{"compound": "HfNiGe", "space_group": "F-43m", "method": "DFT-LDA", "unit cell volume [Å³]": 188.8, "number of atoms in the cell": 12, "volume per atom [Å³]": 15.74}
{"compound": "tetragonal Hf3Os2AgBi", "space_group": "P4/nmm, No. 129", "method": "DFT (r2SCAN)", "unit cell volume (Z = 2) [Å³]": 283.2}
{"compound": "hexagonal ZrCoGe", "space_group": "P63/mmc, No. 194", "method": "MACE-MPA-0 (machine-learned potential)", "unit-cell volume [Å³]": 95.08, "number of atoms in the cell": 6, "volume per atom [Å³]": 15.85}
{"compound": "trigonal ZrNbCN", "space_group": "P3m1, No. 156", "method": "PET-MAD-S 1.6 (machine-learned potential)", "unit cell volume [Å³]": 46.77, "number of atoms in the cell": 4}
{"compound": "Rb4K2Au4BrCl", "space_group": "Imm2", "method": "mBEEF", "unit cell volume (24 atoms) [Å³]": 842.3}
{"compound": "tetragonal Ti3RePd2", "space_group": "P4/mmm, No. 123", "method": "HISS", "unit cell volume (Z = 1) [Å³]": 92.69}
{"compound": "tetragonal SrRh2P2", "space_group": "I4/mmm, No. 139", "method": "DFT (PBEsol)", "unit cell volume (10 atoms) [Å³]": 178.2, "volume per atom [Å³]": 17.82}
{"compound": "MgLu2SiO6", "space_group": "R-3", "method": "BEEF-vdW", "unit-cell volume (hexagonal axes, Z = 3) [Å³]": 315.7, "volume per atom [Å³]": 10.52}
{"compound": "BaCaAuAg", "space_group": "F-43m", "method": "PET-OMat-S (machine-learned potential)", "unit cell volume [Å³]": 476.6, "number of atoms in the cell": 16}
{"compound": "fluorite HfO2", "method": "PET-OMat-S (machine-learned potential)", "conventional cell volume (Z = 4) [Å³]": 130.4}
{"compound": "trigonal PdHfTi2S6", "space_group": "P312, No. 149", "method": "DFT (r2SCAN)", "volume of the conventional unit cell (10 atoms) [Å³]": 190.7, "volume per atom [Å³]": 19.07}
{"compound": "orthorhombic HfSnO4", "space_group": "Cmmm, No. 65", "method": "HSEsol", "volume of the unit cell [Å³]": 145.0, "number of atoms in the cell": 12, "volume per atom [Å³]": 12.08}